LiVO(PO$_{4}$) [Pnma] | HSE06 hybrid DFT | sizes of the largest moments within atomic spheres (V): 0.72 μB
Ba2Cd2Sb3 [C2/m] | r2SCAN+rVV10 | electron mass (along b): 0.16 m_e | electron mass (at 15° from c): 0.19 m_e | electron mass (at 15° from the normal to the bc plane): 3.2 m_e
YRhCu [P$\bar{6}$m2] | r2SCAN meta-GGA | states at the Fermi level per eV per atom of its element (Y 4d): 0.35 | states at the Fermi level per eV per atom of its element (Rh 4d): 0.62 | states at the Fermi level per eV per atom of its element (Cu 3d): 0.19
Fddd TiSi2(010) on R-3m YOF(0001) | r2SCAN+rVV10 with HSE06 band edges (remark: this method failed a lab check: a barrier's change between two metals on one substrate) | electron barrier: 2.21 eV | hole barrier: 4.45 eV
La$_{2}$Pd$_{2}$O$_{5}$ [P4$_{2}$/m], native palladium interstitial, in the growth that favours it most | r2SCAN with HSE06 band edges (remark: further charges may be stable) | formation energy with Fermi level in mid gap: 3.26 eV
Ti$_{3}$SnO$_{8}$ (010) surface [Cmmm] | r2SCAN+U+rVV10 | surface energy: 1.0 J/m²
TaSi$_{2}$C$_{3}$ [P6$_{3}$mc] | HSE12+SOC | volume: 12 Å³ per atom
ScTi$_{4}$N$_{5}$ [I4/m] | r2SCAN meta-GGA | bulk modulus: 278 GPa
YTi$_{2}$Pt$_{2}$ [I4/mmm] | r2SCAN meta-GGA | volume: 20 Å³ per atom
LiCu$_{6}$Al [P$\bar{6}$m2] | r2SCAN meta-GGA | width of hyperbolic range: 0.00 eV | mean interband ε2 from 800 to 2500 nm: 31
CsRb$_{2}$MgCl$_{5}$ [Immm] | r2SCAN+rVV10 shifted to the HSE06 gap | refractive index at 589 nm (along a): 1.63 | refractive index at 589 nm (along b): 1.62 | refractive index at 589 nm (along c): 1.63
Nb$_{2}$GeN [P6$_{3}$/mmc] | r2SCAN meta-GGA | density: 8.01 g/cm³ | cohesive energy: 6.13 eV/atom | states at Fermi level: 0.501 per eV per atom
Mn$_{8}$Ge [Fmmm] | r2SCAN meta-GGA | elastic constant (C44): 75.1 GPa | elastic constant (C55): 35.7 GPa | elastic constant (C66): 84.4 GPa
NbV$_{2}$RuN$_{4}$ [P3m1] | SOGGA | calculated band gap: 0.0 eV
Sn2(OH)2Cl6·5H2O [C2/c] | r2SCAN+rVV10 | nearest neighbours (O–H): 0.97 Å | nearest neighbours (Sn–O): 2.08 Å | nearest neighbours (H–Cl): 2.31 Å | nearest neighbours (Sn–Cl): 2.37 Å
4H-Ag, hafnium on a lattice site (site 1 of 2), 1 in 36 | HSE06 hybrid DFT | density of states within about 0.4 eV of the Fermi level: 0.263 states/eV per atom
magnesite (MgCO$_{3}$) [R$\bar{3}$c], magnesium vacancy | r2SCAN with HSE06 band edges (remark: further charges may be stable) | unpaired electrons (charge 0): 2 | unpaired electrons (charge -1): 1 | unpaired electrons (charge -2): 0.00
FrRuCl$_{6}$ [R$\bar{3}$m], Mössbauer signal from 99Ru nuclei | r2SCAN+rVV10 | isomer shift against Ru metal (Ru): -0.14 mm/s | quadrupole coupling (Ru): -0.02 mm/s | field gradient Vzz (Ru): -0.32 ×10²¹ V/m² | field gradient's asymmetry (Ru): 0.30
Sr$_{2}$MnTiO$_{6}$ [P4/mmm] | r2SCAN+U | vibrational free energy (50 K): 61 meV/atom | vibrational free energy (100 K): 60 meV/atom | vibrational free energy (200 K): 51 meV/atom | vibrational free energy (298 K): 34 meV/atom | vibrational free energy (600 K): -56 meV/atom | vibrational free energy (1000 K): -231 meV/atom
Zr2ZnN [Cmcm], (021) surface, ending in ZrZn over N | r2SCAN meta-GGA | surface energy: 2.1 J/m²
AgCu (001) surface [Cmmm], 9.6 Å film | DFT (PBEsol) | work function: 4.3 eV
Y$_{3}$ScCSb$_{2}$ [Immm] | r2SCAN meta-GGA | elastic constant (C11): 160 GPa | elastic constant (C12): 32.8 GPa | elastic constant (C13): 46.8 GPa | elastic constant (C22): 158 GPa | elastic constant (C23): 35.1 GPa | elastic constant (C33): 161 GPa
marcasite-type CuSe$_{2}$ (010)/orthorhombic MoO$_{3}$ (100) | r2SCAN+rVV10 | shortest distance across: 2.98 Å | interface dipole: -1.36 eV
Cu$_{3}$MgRh$_{2}$O$_{6}$ [C2/m], double counting: following, bands: pbesol, kelvin: 600 | PBEsol+DMFT at 600 K | magnetic ions' share of the states at the poorer edge of the gap by DMFT, taken as 0 if there is no gap or a wide band sets it: 0.00 %